We ran r2SCAN+D3(BJ)-ATM on KHI2 (C2/c, #15) and found that its volume of the unit cell (Z = 4) is 608.7 Å³ and its volume per atom is 38.04 Å³.
We ran PBE on hafnium ruthenium nickel germanide (Hf3RuNi2Ge3) (Amm2, #38) and found that its unit cell volume is 284.2 Å³ and its number of atoms in the cell is 18.
When Ba4AsTe3 (Pm-3m, #221) is calculated with PBEsol, the volume of the unit cell is 323.4 Å³, the number of atoms in the cell is 8 and the volume per atom is 40.43 Å³.
We ran PET-OMat-S (machine-learned potential) on siderite (FeCO3) (R-3c, #167) and found that its volume of the conventional unit cell (hexagonal axes, Z = 6) is 305.9 Å³ and its volume per atom is 10.20 Å³.
When Cs8(NO2)(N3)7 (Pc, #7) is calculated with r2SCAN, the unit cell volume (Z = 2) is 1384 Å³.
When Y2SiGe (Amm2, #38) is calculated with GAM, the conventional cell volume is 172.0 Å³, the number of formula units Z is 2 and the volume per atom is 21.50 Å³.
We ran PET-OMat-S (machine-learned potential) on rubidium neodymium sulfide (RbNdS2) (R-3m, #166) and found that its unit cell volume (hexagonal axes, Z = 3) is 358.0 Å³ and its volume per atom is 29.84 Å³.
When AuCu3-type LaPb3 is calculated with LDA, the conventional cell volume (Z = 1) is 113.0 Å³ and the volume per atom is 28.25 Å³.
We ran PBEsol on TiIrRuCu intermetallic (Pmmm, #47) and found that its cell volume V is 53.38 Å³ and its number of formula units Z is 1.
When TlTaS3 (Pnma) is calculated with r2SCAN, the cell volume V is 475.2 Å³, the number of atoms in the cell is 20 and the volume per atom is 23.76 Å³.
When PBr2Cl (P-1, #2) is calculated with r2SCAN+D4, the unit cell volume is 252.6 Å³, the number of atoms in the cell is 8 and the volume per atom is 31.58 Å³.
When Th4N4S3 (Amm2, #38) is calculated with r2SCAN, the volume of the unit cell is 436.9 Å³, the number of atoms in the cell is 22 and the volume per atom is 19.86 Å³.
We ran MACE-MPA-0 (machine-learned potential) on hafnium tantalum oxide (HfTa3O8) (I4/mmm, #139) and found that its cell volume V (Z = 2) is 253.3 Å³.
We ran r2SCAN+D4 on Y2SiCl2 (R-3m, #166) and found that its unit cell volume (hexagonal axes) is 397.7 Å³, its number of atoms in the cell is 15 and its volume per atom is 26.51 Å³.
When C6H4FeN3O4S (P-1) is calculated with r2SCAN+rVV10, the unit cell volume is 446.1 Å³ and the number of formula units Z is 2.
When gold bromide (AuBr) (Cmme, #67) is calculated with rev-vdW-DF2, the volume of the unit cell is 224.0 Å³ and the number of formula units Z is 4.
When scandium vanadium oxide (ScV3O9) (P21/m, #11) is calculated with HSE06, the unit cell volume (Z = 2) is 299.0 Å³ and the volume per atom is 11.50 Å³.
When Ag2ZnSb (P-1) is calculated with r2SCAN+rVV10, the volume of the conventional unit cell (Z = 20) is 1556 Å³.
When bismuth vanadium oxide (BiVO4) (Cmmm, #65) is calculated with PBE, the unit cell volume (12 atoms) is 157.6 Å³.
When ruthenium oxide (RuO2) (Pa-3, #205) is calculated with GFN1-xTB (tight binding), the unit cell volume is 116.7 Å³ and the number of formula units Z is 4.
We ran PET-OMAD-S (machine-learned potential) on MgGeO3 (C2/m, #12) and found that its unit cell volume (20 atoms) is 217.9 Å³.
We ran HSE06 on rock-salt GeSe (Fm-3m) and found that its conventional cell volume (8 atoms) is 178.4 Å³.
When scandium titanium carbide (Sc2Ti4C3) (C2/m, #12) is calculated with HSE06, the conventional cell volume is 258.2 Å³ and the number of formula units Z is 2.
We ran PBEsol on rhodium niobium oxide (RhNbO4) (I41md, #109) and found that its conventional cell volume is 265.3 Å³ and its number of atoms in the cell is 24.